Computed values

Task: estimate the optB88-vdW result for SnLa$_{3}$Mg$_{2}$ in #65.
Answer: unit cell volume (12 atoms) 368.1 Å³

Task: estimate the DFT-PBEsol result for NiAgI$_{4}$ in #5.
Answer: unit cell volume (12 atoms) 403.4 Å³

Q: What does SevenNet-0 (machine-learned potential) give for SnZrSr$_{2}$O$_{6}$ in #123?
A: The conventional cell volume (10 atoms) is 143.8 Å³.

Q: What does DFT-r2SCAN give for Rb2Zn2F7 in Cmmm?
A: The conventional cell volume (22 atoms) is 357.5 Å³.

Q: What does revPBE+D3 give for tetragonal TlS in #140?
A: The volume of the unit cell (16 atoms) is 411.2 Å³ and the volume per atom is 25.70 Å³.

Task: estimate the DFT-PBEsol result for Pd$_{2}$LuGe$_{2}$ in #139.
Answer: unit cell volume (10 atoms) 174.3 Å³

Task: estimate the rVV10 result for NbBSe in #166.
Answer: cell volume (hexagonal axes, 18 atoms) 278.3 Å³ and volume per atom 15.46 Å³

Q: What does DFT-PBE give for Ag?
A: The volume of the conventional unit cell is 71.70 Å³, the number of atoms in the cell is 4 and the volume per atom is 17.92 Å³.